At the r²SCAN+U level, a (110) slab of FeSbO₂F₂ in C2/c, No. 15 (a half layer of F termination above a half layer of Fe, F, a half layer of F and SbO) shows a filled surface-state level above Ev of 0.23 eV and a half the trace of the surface stress tensor (tensile positive) of -0.3 N/m.
At the DFT (r2SCAN) level, a (112̄0) slab of Er₃CuSnS₇ in P6₃, No. 173 (Er termination above Er and 3 S) (remark: 4f levels left out) shows a filled surface-state level above Ev of 0.16 eV, a depth of empty surface states below the conduction band minimum of 0.25 eV and a half the trace of the surface stress tensor (tensile positive) of -0.5 N/m.